DFT results

rev-vdW-DF2 gives aluminium monoselenide (C2/m, no. 12) a cell volume of 205.5 Å³, a number of formula units Z of 4 and a volume per atom of 25.68 Å³.

HSE06 gives lutetium copper nitride (LuCu6N8) (Fm-3m, no. 225) a cell volume of 762.6 Å³, a number of atoms in the cell of 60 and a volume per atom of 12.71 Å³.

PBEsol gives the Sc-Cu-Pb compound ScCuPb (F-43m, no. 216) a cell volume of 243.9 Å³ and a number of formula units Z of 4.

r2SCAN+rVV10 gives ytterbium silver sulfide (YbAgS2) (I41/amd, no. 141) a cell volume of 329.8 Å³ and a number of formula units Z of 4.

PET-OMat-S (machine-learned potential) gives La2AuZn (P4/mmm) a cell volume of 107.2 Å³ and a number of atoms in the cell of 4.

PET-OMat-S (machine-learned potential) predicts that hexagonal titanium diboride has a cell volume (Z = 1) of 25.71 Å³ and a volume per atom of 8.570 Å³.

optB88-vdW predicts that Ge3Si (P-4m2) has a cell volume of 92.86 Å³ and a number of formula units Z of 1.

PBEsol gives Zr4Mo4Al3Ga (Amm2) a cell volume (24 atoms) of 424.5 Å³.

r2SCAN+rVV10 predicts that titanium manganese gold phosphide (TiMnAuP) (P4/nmm, no. 129) has a cell volume (Z = 20) of 1198 Å³.

SevenNet-l3i5 (machine-learned potential) gives lead hafnium titanium oxide (Pb2HfTiO6) (Pmm2, no. 25) a cell volume (10 atoms) of 139.4 Å³.

PET-OMAD-S (machine-learned potential) gives MgGaAl (Imma) a cell volume of 220.7 Å³ and a number of atoms in the cell of 12.

r2SCAN+rVV10 gives Rb2In2PbSn (P4mm) a cell volume of 213.1 Å³ and a number of formula units Z of 1.